First-principles data

the antifluorite disodium oxide(111) surface was studied in r2SCAN+rVV10, where its surface energy equals 0.5 J/m². monoclinic Fe2SeS3 (Pm, No. 6) was studied in DFT-r2SCAN, where its largest Pockels coefficient equals 0.82 pm/V, its largest n3r equals 58.0 pm/V and its largest n3r over the permittivity along the field equals 2.63 pm/V. H as an interstitial at the interface of SiO2 on Si(111), graded model (1.95×10¹⁴ per cm²) was studied in DFT-r2SCAN (remark: another sort of site lies lower; an idealized interface; this method failed its lab check), where its segregation energy (from the interior of Si) equals -0.15 eV. The Ge_{Sn} defect in tetragonal Mg2SnGeP4 (I-4, No. 82) (in the growth that favours it most) was studied in r2SCAN with HSE06 band edges, where its formation energy with Fermi level in mid gap equals 0.08 eV.